1. La4CoSnBi (space group Cmcm): DFT-r2SCAN L* 73, a* (CIELAB colour) -1, CIELAB b* 4, CIE 1976 a,b chroma 4
2. Mg2In3Sn2 (space group P-1): DFT-r2SCAN L* 94, a* (CIELAB colour) 0.00, CIELAB b* -1, CIE 1976 a,b chroma 1